{"compound": "orthorhombic Zr-Rh-Al compound Zr2Rh2Al", "space_group": "Immm", "method": "r2SCAN meta-GGA", "remark": "metallic, and in good metals electrons carry most of the heat", "B/G": 3.78, "P-wave velocity V_P [km/s]": 5.32, "transverse elastic wave velocity v_t [km/s]": 2.35, "v_m [km/s]": 2.66, "θ_Debye [K]": 303, "amorphous limit of the lattice thermal conductivity [W m⁻¹ K⁻¹]": 0.82}
{"compound": "orthorhombic Ti-Ta-Zn compound Ti6TaZn5", "space_group": "Immm", "method": "r2SCAN meta-GGA", "remark": "metallic, and in good metals electrons carry most of the heat", "B/G": 2.61, "P-wave velocity V_P [km/s]": 5.16, "transverse elastic wave velocity v_t [km/s]": 2.60, "v_m [km/s]": 2.91, "θ_Debye [K]": 346, "amorphous limit of the lattice thermal conductivity [W m⁻¹ K⁻¹]": 0.92}